Calculated properties

r²SCAN+rVV10 run on LiRhPdZn (F-43m) finished: E_form = -0.37 eV/atom
r²SCAN and HSE06 run on Zr2Ag3F14 (P-1) finished: high-frequency relative permittivity = 2.74, ε_ionic = 5.75, optical refractive index = 1.66, Δn = 0.180, normal-incidence reflectance below the band gap = 0.061, electronic part of the polarisability (α_el) = 24.9 Å³ per formula unit
PBEsol+DMFT run on Co2FeGa (Fm-3m) finished: largest long-lived d-shell local moment in the paramagnetic state = 2.579 μ_B, largest unscreened (instantaneous) d-shell local moment = 2.785 μ_B
r2SCAN meta-GGA run on magnesium orthostannate (Pbam), T = 300 K finished: lattice thermal conductivity (k_L) = 10 W m⁻¹ K⁻¹, lattice thermal conductivity κ_l in the absence of isotopic disorder = 11 W m⁻¹ K⁻¹, lattice contribution to the thermal conductivity with 100 nm grains = 7.2 W m⁻¹ K⁻¹, lattice thermal diffusivity α_L = 3.7 mm²/s, ρc_v = 2.80 MJ/(m³ K), heat-capacity-weighted phonon–phonon linewidth in per cent of frequency = 2.0
r2SCAN meta-GGA run on ZnMg3O4 (Pmmm), biaxially strained by +1.2% in the (001) plane finished: longest Mg bond length in the first coordination shell = 2.132 Å, out-of-plane strain normal to (001) = -0.601 %
r²SCAN + spin-orbit coupling run on Ca4AsS2Cl (I4/mmm) finished: energy separation of the spin-split valence bands = 0.00 meV, VB spin-splitting coefficient α = 0.00 eV Å, energy separation of the spin-split conduction bands = 0.00 meV, spin-splitting coefficient α_CB = 0.00 eV Å
r²SCAN shifted to the HSE06 gap run on 36H-SiC (P3m1) finished: refractive index perpendicular to the c axis at 589 nm = 2.56, index of refraction for c-polarized light (589 nm) = 2.60; vs experiment: SiC (6H, P63mc): refractive index 2.69 (at 589 nm, along c); SiC (phase not stated): refractive index 2.68 (at 496 nm, in the basal plane)
r2SCAN meta-GGA run on PdTbAs (Pnma) finished: incompressibility = 116 GPa